Computed values

Compound & Functional & Remark & AF thermal conductivity at 300 K [W/mK] & Thermal diffusivity at 300 K [mm²/s] \\
\hline
amorphous Hf18.9Si11.7La5.8O50.9N12.7 & r2SCAN+rVV10 & a learned potential made the glass; this method failed its lab check; its conductivities tend to be low & 0.664 & 0.301 \\
amorphous Al62Ba20Si18 oxynitride with 34% N & r2SCAN+rVV10 & a learned potential made the glass; this method failed its lab check; its conductivities tend to be low & 0.868 & 0.425 \\
amorphous Al54Y46 oxynitride with 12% N & r2SCAN+rVV10 & a learned potential made the glass; this method failed its lab check; its conductivities tend to be low & 0.941 & 0.406 \\
amorphous Si69P17Ca14 oxide & r2SCAN+rVV10 & a learned potential made the glass; this method failed its lab check; its conductivities tend to be low & 0.827 & 0.462 \\